First-principles data

1. BaSr2Ga in I4/mmm: r2SCAN elastic modulus c11 32.7 GPa, elastic modulus c12 9.4 GPa, elastic modulus c13 10.4 GPa, elastic modulus c33 24.2 GPa, elastic modulus c44 10.9 GPa, elastic modulus c66 14.2 GPa
2. Zr6PtZn5 in Immm: r2SCAN elastic modulus c44 57.1 GPa, elastic modulus c55 20.5 GPa, elastic modulus c66 59.0 GPa
3. Sc2IrPd3Si4 in P-4m2: r2SCAN elastic modulus c11 223 GPa, elastic modulus c12 122 GPa, elastic modulus c13 142 GPa, elastic modulus c33 219 GPa, elastic modulus c44 47.0 GPa, elastic modulus c66 94.6 GPa
4. orthorhombic CaIn5 in Immm, orthorhombic: r2SCAN elastic modulus c11 55.8 GPa, elastic modulus c12 27.0 GPa, elastic modulus c13 49.7 GPa, elastic modulus c22 66.0 GPa, elastic modulus c23 30.2 GPa, elastic modulus c33 54.3 GPa